{"compound": "titanium molybdenum rhenium selenide (TiMoReSe₆)", "space_group": "#8", "system": "same cell size and shape as TiMoReS₆", "method": "r2SCAN+rVV10", "average DOS within approximately ±0.2 eV of the Fermi level [states/eV per atom]": 0.266}